Simulation summary

r2SCAN meta-GGA gives AgPd3Sr2 in No. 166 an Im ε_inter at ħω = 0.5 eV of 29, an Im ε_inter at ħω = 0.75 eV of 24, an Im ε_inter at ħω = 1 eV of 29, an Im ε_inter at ħω = 1.25 eV of 24, an Im ε_inter at ħω = 1.5 eV of 17 and an Im ε_inter at ħω = 2 eV of 18.

r2SCAN meta-GGA gives Sn2AlAgBa in No. 119 an Im ε_inter at ħω = 0.5 eV of 50, an Im ε_inter at ħω = 0.75 eV of 27, an Im ε_inter at ħω = 1 eV of 19, an Im ε_inter at ħω = 1.25 eV of 23, an Im ε_inter at ħω = 1.5 eV of 24 and an Im ε_inter at ħω = 2 eV of 24.

r2SCAN meta-GGA predicts that Rh4TaTi5 in No. 123 has an Im ε_inter at ħω = 3 eV of 19 and an Im ε_inter at ħω = 5 eV of 11.

r2SCAN meta-GGA predicts that Al8Ni4Hf in No. 139 has an Im ε_inter at ħω = 3 eV of 14 and an Im ε_inter at ħω = 5 eV of 13.

r2SCAN meta-GGA gives Sn4AuCu2 in No. 166 an Im ε_inter at ħω = 3 eV of 8.2 and an Im ε_inter at ħω = 5 eV of 4.7.

r2SCAN meta-GGA predicts that CuMn2Zr3 in No. 123 has an Im ε_inter at ħω = 3 eV of 11 and an Im ε_inter at ħω = 5 eV of 8.3.

r2SCAN meta-GGA predicts that Ga5ZnZr6 in No. 71 has an Im ε_inter at ħω = 0.5 eV of 23, an Im ε_inter at ħω = 0.75 eV of 25, an Im ε_inter at ħω = 1 eV of 20, an Im ε_inter at ħω = 1.25 eV of 18, an Im ε_inter at ħω = 1.5 eV of 21 and an Im ε_inter at ħω = 2 eV of 18.

r2SCAN meta-GGA gives Ni4Nb4TaP4 in No. 87 an Im ε_inter at ħω = 3 eV of 18 and an Im ε_inter at ħω = 5 eV of 11.

r2SCAN meta-GGA gives Zn3Rh2Ca3 in No. 63 an Im ε_inter at ħω = 0.5 eV of 82, an Im ε_inter at ħω = 0.75 eV of 42, an Im ε_inter at ħω = 1 eV of 36, an Im ε_inter at ħω = 1.25 eV of 23, an Im ε_inter at ħω = 1.5 eV of 21 and an Im ε_inter at ħω = 2 eV of 13.

r2SCAN meta-GGA gives V6ZrP4 in No. 187 an Im ε_inter at ħω = 3 eV of 15 and an Im ε_inter at ħω = 5 eV of 10.

r2SCAN meta-GGA gives Ga13Mg3 in No. 38 an Im ε_inter at ħω = 3 eV of 6.8 and an Im ε_inter at ħω = 5 eV of 1.3.

r2SCAN meta-GGA predicts that SrYPt2P2 in P-3m1 has an Im ε_inter at ħω = 3 eV of 5.1 and an Im ε_inter at ħω = 5 eV of 7.6.

r2SCAN meta-GGA predicts that Mg3Ca5 in No. 65 has an Im ε_inter at ħω = 3 eV of 3.8 and an Im ε_inter at ħω = 5 eV of 3.1.

r2SCAN meta-GGA gives AuAgMg4 in No. 12 an Im ε_inter at ħω = 0.5 eV of 67, an Im ε_inter at ħω = 0.75 eV of 47, an Im ε_inter at ħω = 1 eV of 28, an Im ε_inter at ħω = 1.25 eV of 23, an Im ε_inter at ħω = 1.5 eV of 29 and an Im ε_inter at ħω = 2 eV of 21.

r2SCAN meta-GGA gives Ga2Ir2Y in No. 139 an Im ε_inter at ħω = 0.5 eV of 35, an Im ε_inter at ħω = 0.75 eV of 19, an Im ε_inter at ħω = 1 eV of 13, an Im ε_inter at ħω = 1.25 eV of 16, an Im ε_inter at ħω = 1.5 eV of 17 and an Im ε_inter at ħω = 2 eV of 19.

r2SCAN meta-GGA predicts that Al2MnCr2Mo in No. 99 has an Im ε_inter at ħω = 3 eV of 19 and an Im ε_inter at ħω = 5 eV of 9.5.

r2SCAN meta-GGA predicts that Zn4Ni4Sr3 in No. 217 has an Im ε_inter at ħω = 3 eV of 7.4 and an Im ε_inter at ħω = 5 eV of 4.4.

r2SCAN meta-GGA predicts that Zn2BaGe2 in No. 139 has an Im ε_inter at ħω = 3 eV of 18 and an Im ε_inter at ħω = 5 eV of 6.5.

r2SCAN meta-GGA gives RuNb in No. 123 an Im ε_inter at ħω = 3 eV of 32 and an Im ε_inter at ħω = 5 eV of 17.

r2SCAN meta-GGA predicts that Ni3Te2 in No. 72 has an Im ε_inter at ħω = 0.5 eV of 71, an Im ε_inter at ħω = 0.75 eV of 53, an Im ε_inter at ħω = 1 eV of 35, an Im ε_inter at ħω = 1.25 eV of 28, an Im ε_inter at ħω = 1.5 eV of 23 and an Im ε_inter at ħω = 2 eV of 16.

r2SCAN meta-GGA predicts that Ca3Rh2Ge4 in C2/m has an Im ε_inter at ħω = 3 eV of 10 and an Im ε_inter at ħω = 5 eV of 6.6.

r2SCAN meta-GGA gives BaAuIn4 in Cmcm an Im ε_inter at ħω = 0.5 eV of 95, an Im ε_inter at ħω = 0.75 eV of 68, an Im ε_inter at ħω = 1 eV of 51, an Im ε_inter at ħω = 1.25 eV of 45, an Im ε_inter at ħω = 1.5 eV of 34 and an Im ε_inter at ħω = 2 eV of 19.

r2SCAN meta-GGA gives PdV6Si in No. 200 an Im ε_inter at ħω = 3 eV of 18 and an Im ε_inter at ħω = 5 eV of 9.7.

r2SCAN meta-GGA gives CuMg2 in No. 140 an Im ε_inter at ħω = 0.5 eV of 88, an Im ε_inter at ħω = 0.75 eV of 60, an Im ε_inter at ħω = 1 eV of 61, an Im ε_inter at ħω = 1.25 eV of 46, an Im ε_inter at ħω = 1.5 eV of 23 and an Im ε_inter at ħω = 2 eV of 8.7.

r2SCAN meta-GGA predicts that Ti2V2Ru in I4/mmm has an Im ε_inter at ħω = 0.5 eV of 79, an Im ε_inter at ħω = 0.75 eV of 44, an Im ε_inter at ħω = 1 eV of 34, an Im ε_inter at ħω = 1.25 eV of 24, an Im ε_inter at ħω = 1.5 eV of 23 and an Im ε_inter at ħω = 2 eV of 29.

r2SCAN meta-GGA gives Ga2AgCa6 in No. 136 an Im ε_inter at ħω = 3 eV of 3.7 and an Im ε_inter at ħω = 5 eV of 3.9.

r2SCAN meta-GGA predicts that Ga3Y in No. 166 has an Im ε_inter at ħω = 0.5 eV of 109, an Im ε_inter at ħω = 0.75 eV of 74, an Im ε_inter at ħω = 1 eV of 47, an Im ε_inter at ħω = 1.25 eV of 54, an Im ε_inter at ħω = 1.5 eV of 51 and an Im ε_inter at ħω = 2 eV of 31.

r2SCAN meta-GGA gives Mg2Ag6Sn in C2/m an Im ε_inter at ħω = 3 eV of 8.0 and an Im ε_inter at ħω = 5 eV of 3.0.

r2SCAN meta-GGA gives Zn4YCa2Ge4 in No. 71 an Im ε_inter at ħω = 0.5 eV of 17, an Im ε_inter at ħω = 0.75 eV of 13, an Im ε_inter at ħω = 1 eV of 14, an Im ε_inter at ħω = 1.25 eV of 14, an Im ε_inter at ħω = 1.5 eV of 15 and an Im ε_inter at ħω = 2 eV of 15.

r2SCAN meta-GGA predicts that Mg3Pt4Si2 in C2/m has an Im ε_inter at ħω = 3 eV of 9.4 and an Im ε_inter at ħω = 5 eV of 5.9.

r2SCAN meta-GGA predicts that BiAg8Ca3 in No. 160 has an Im ε_inter at ħω = 0.5 eV of 97, an Im ε_inter at ħω = 0.75 eV of 84, an Im ε_inter at ħω = 1 eV of 47, an Im ε_inter at ħω = 1.25 eV of 31, an Im ε_inter at ħω = 1.5 eV of 23 and an Im ε_inter at ħω = 2 eV of 14.

r2SCAN meta-GGA predicts that La5CS4 in No. 87 has an Im ε_inter at ħω = 0.5 eV of 12, an Im ε_inter at ħω = 0.75 eV of 3.7, an Im ε_inter at ħω = 1 eV of 1.5, an Im ε_inter at ħω = 1.25 eV of 0.91, an Im ε_inter at ħω = 1.5 eV of 1.7 and an Im ε_inter at ħω = 2 eV of 3.1.